DFT results

Crystal, Symmetry, System, Theory, Result
LaHf2Co2, "I4/mmm, tetragonal", -, DFT-r2SCAN, E_hull 253 meV per atom; E_coh 5.30 eV per atom; N(E_F) 0.80 per eV per atom; bare linear specific-heat coefficient γ_b 9.40 mJ/(mol K²); calculated density 10.28 g/cc; energy of formation including the spin-orbit interaction -0.084 eV per atom
LaCoNiAs2, I-4m2, -3% uniaxial strain along [001], PBEsol+DMFT, electronic specific heat coefficient 13.735 mJ/(mol K²)
Cr3N, "P6322, hexagonal", -3% isotropic strain within the (0001) plane, PBEsol+DMFT, electronic specific heat coefficient 10.992 mJ/(mol K²)
PdNi2InSb, "P3m1, trigonal", -, PBEsol+DMFT, electronic specific heat coefficient 8.165 mJ/(mol K²)